Calculated properties

Task: estimate the SevenNet-0 (machine-learned potential) result for MgYAuAg [F-43m].
Answer: cell volume (Z = 4) 340.0 Å³

Task: estimate the r²SCAN+U result for FeIrO₆Sc [P4₂nm].
Answer: volume of the unit cell (18 atoms) 199.4 Å³

Q: What does SevenNet-l3i5 (machine-learned potential) give for ZrFeCo [Imma]?
A: The unit cell volume (12 atoms) is 170.8 Å³.

Q: What does MACE-MPA-0 (machine-learned potential) give for AgClI₂Na₂ [Immm]?
A: The cell volume is 359.6 Å³ and the number of formula units Z is 2.

Task: estimate the DFT-r2SCAN result for AlNiSc₃Si₄ [Cmmm].
Answer: conventional cell volume (36 atoms) 605.2 Å³ and volume per atom 16.81 Å³

Task: estimate the DFT-r2SCAN result for AsAuCuK₄P [Cm].
Answer: volume of the unit cell (Z = 2) 441.9 Å³ and volume per atom 27.62 Å³

Task: estimate the rev-vdW-DF2 result for 1T-zirconium ditelluride.
Answer: unit cell volume (Z = 1) 89.65 Å³ and volume per atom 29.88 Å³

Q: What does DFT-r2SCAN give for MnPd8Te2 [C2/m]?
A: The unit cell volume is 369.8 Å³ and the number of atoms in the cell is 22.

Task: estimate the DFT-r2SCAN result for AgO₈S₂Y [C2/m].
Answer: cell volume (24 atoms) 354.7 Å³

Q: What does DFT-PBEsol give for CdLi₂Pb [Fm3̄m]?
A: The cell volume is 303.9 Å³, the number of atoms in the cell is 16 and the volume per atom is 18.99 Å³.

Q: What does DFT-PBEsol give for Cd₈Cu₃Ir [Pm3̄m]?
A: The volume of the conventional unit cell is 237.9 Å³ and the number of atoms in the cell is 12.

Task: estimate the DFT-PBEsol result for As₄CaNiPdSr [P1].
Answer: cell volume V 319.5 Å³, number of formula units Z 2 and volume per atom 19.97 Å³

Task: estimate the DFT-r2SCAN result for CoGa₂RuY₂ [Pmc2₁].
Answer: unit-cell volume (12 atoms) 223.3 Å³ and volume per atom 18.61 Å³

Q: What does PET-OMAD-S+D3(BJ) (machine-learned potential) give for Cs4Sn4BrCl11 [Pm]?
A: The cell volume is 586.4 Å³ and the number of formula units Z is 1.

Q: What does PET-OMat-S (machine-learned potential) give for zinc antimonate [P3̄1m]?
A: The unit cell volume is 109.7 Å³ and the number of formula units Z is 1.

Task: estimate the DFT-HSE06 result for Ba₄BrFN₂ [C2/m].
Answer: unit cell volume 415.6 Å³ and number of formula units Z 2

Task: estimate the DFT-HSE06 result for CsHTl [R3̄m].
Answer: cell volume (hexagonal axes, 18 atoms) 600.1 Å³

Q: What does DFT-PBEsol give for AsGa₂P [Cm]?
A: The volume of the unit cell (24 atoms) is 511.8 Å³.

Q: What does DFT-HSE06 give for SSe₇Zn₈ [P4̄2m]?
A: The unit cell volume is 363.8 Å³ and the number of atoms in the cell is 16.

Task: estimate the PET-OMat-S (machine-learned potential) result for AuSbSn [P2₁3].
Answer: conventional cell volume 308.3 Å³, number of formula units Z 4 and volume per atom 25.69 Å³

Q: What does PET-OMAD-S (machine-learned potential) give for Bi₂PdY [P4/nmm]?
A: The unit-cell volume (8 atoms) is 194.0 Å³ and the volume per atom is 24.25 Å³.

Task: estimate the PET-OMat-S (machine-learned potential) result for BiCsNaTl [R3m].
Answer: unit cell volume (hexagonal axes) 528.9 Å³ and number of formula units Z 3

Q: What does DFT-r2SCAN give for Y2Pt2Cu [Immm]?
A: The volume of the conventional unit cell is 200.8 Å³, the number of atoms in the cell is 10 and the volume per atom is 20.08 Å³.

Task: estimate the DFT-PBEsol result for ScMg6AlB4 [P-6m2].
Answer: unit cell volume (12 atoms) 185.4 Å³

Q: What does PBEsol+D3(BJ) give for Ba₅OSSb₂ [P4/mmm]?
A: The unit cell volume (9 atoms) is 307.0 Å³ and the volume per atom is 34.11 Å³.

Q: What does vdW-DF3-opt2 give for CaClF₃Pb [P4/nmm]?
A: The unit-cell volume (12 atoms) is 202.0 Å³.

Task: estimate the DFT-r2SCAN result for Cu₂FrLiNa₂P₂ [C2/m].
Answer: volume of the unit cell (Z = 2) 390.7 Å³

Task: estimate the DFT-PBEsol result for Cd₃Hg₃S₄Se₂ [Cm].
Answer: unit cell volume (24 atoms) 627.2 Å³ and volume per atom 26.13 Å³

Q: What does DFT-r2SCAN give for TiNb [Pmm2]?
A: The unit cell volume (8 atoms) is 140.0 Å³.

Q: What does DFT-PBE give for As₃CeRh₅ [Cmcm]?
A: The unit cell volume (Z = 4) is 626.4 Å³.

Task: estimate the DFT-r2SCAN result for C₆Hf₅Nb [P3̄m1].
Answer: unit cell volume 147.1 Å³ and number of formula units Z 1

Task: estimate the DFT-PBEsol result for Cs5RbO6 [Imm2].
Answer: unit cell volume (24 atoms) 595.7 Å³ and volume per atom 24.82 Å³